DFT results

At the DFT (r2SCAN) level, CuCdGaTe3 (Cm) shows a bulk modulus of 49 GPa. At the DFT (r2SCAN) level, Al2PtRhNi2Ti2 (P-4m2) shows a sizes of spin moments (with spin-orbit coupling, Ni) of 0.51 μB. At the HSE06 + SOC level, Sn2Ag3Ge3P6 (I-43m) shows a undoped conductivity over relaxation time (300 K) of 0.00078 ×10¹⁸ per Ω m s, a undoped conductivity over relaxation time (600 K) of 0.18 ×10¹⁸ per Ω m s and a undoped conductivity over relaxation time (900 K) of 1.2 ×10¹⁸ per Ω m s. At the DFT (r2SCAN) level, Ba7ZrB6O18 (R-3) shows a vibrational free energy (50 K) of 82 meV/atom, a vibrational free energy (100 K) of 79 meV/atom, a vibrational free energy (200 K) of 67 meV/atom, a vibrational free energy (298 K) of 47 meV/atom, a vibrational free energy (600 K) of -46 meV/atom and a vibrational free energy (1000 K) of -221 meV/atom. According to r2SCAN+rVV10, IrCo3Ge4 (C2/m) has an energy of formation of -0.10 eV per atom. According to DFT (r2SCAN), RbZnH2Se2O6Cl (P2/c) (300 K) has a median speed (heat carriers along the best direction) of 1.5 km/s and a median lifetime (heat carriers along the best direction) of 5.2 ps. At the r2SCAN+rVV10 level, Ca6P2N (P21/c) shows a log moment slope with log volume of -0.16 and a hydrostatic bulk modulus of 41.4 GPa. According to r2SCAN+D4, BiCuK2 (Cmcm) has a lowest optical phonon at the zone centre (negative if imaginary) of -27.59 cm⁻¹, a mean electronic relative permittivity of 6.978 and a long-wavelength refractive index (mean over directions) of 2.642.